At the r2SCAN+rVV10 level, uzonite (As4S5) shows a conventional cell volume (Z = 2) of 454.5 Å³. At the revTPSS level, Ca3PCl3 perovskite shows a volume of the unit cell of 184.1 Å³ and a number of formula units Z of 1. At the r2SCAN+rVV10 level, Ba2TiO4 in I4/mmm shows a volume of the unit cell (14 atoms) of 211.8 Å³. According to MACE-MPA-0 (machine-learned potential), Fe5Pt3Ni2 in P4/mmm has a volume of the conventional unit cell (10 atoms) of 131.6 Å³. According to PBEsol, EuGeN2 in P3m1 has a conventional cell volume (Z = 1) of 61.42 Å³. At the PBE level, Fe3Pt3Sb2As in P-6 shows a cell volume of 147.8 Å³ and a number of formula units Z of 1. At the r2SCAN+rVV10 level, CaLa2Te4 in P2/m shows a unit cell volume of 263.9 Å³, a number of formula units Z of 1 and a volume per atom of 37.70 Å³. According to HSE06, SrSnF6 in R-3m has a unit cell volume (hexagonal axes) of 338.6 Å³, a number of formula units Z of 3 and a volume per atom of 14.11 Å³. According to r2SCAN+rVV10, AlGeBi in Pm has a unit cell volume of 1815 Å³ and a number of atoms in the cell of 72. At the HSE06 level, NaCl-type LiI shows a cell volume (Z = 4) of 214.2 Å³. According to r2SCAN+U, InV7O18 in P-1 has a unit-cell volume of 414.7 Å³ and a number of atoms in the cell of 26. At the r²SCAN level, Zr4TiZn in P4/mmm shows a cell volume of 124.4 Å³ and a number of atoms in the cell of 6. At the SevenNet-l3i5 (machine-learned potential) level, TaNi2Si2 in I4/mmm shows a unit cell volume (Z = 2) of 130.5 Å³ and a volume per atom of 13.05 Å³. According to SevenNet-l3i5 (machine-learned potential), Fe2IrRh3Pt3 in Cm (remark: not the ground state) has a unit cell volume of 257.4 Å³ and a number of atoms in the cell of 18. According to r²SCAN, Tb3Rh2Cd3 in P-62m has a unit cell volume (8 atoms) of 179.4 Å³ and a volume per atom of 22.43 Å³. At the PBE+U level, CsTl2FeF6 in Fm-3m shows a cell volume (Z = 4) of 854.4 Å³ and a volume per atom of 21.36 Å³.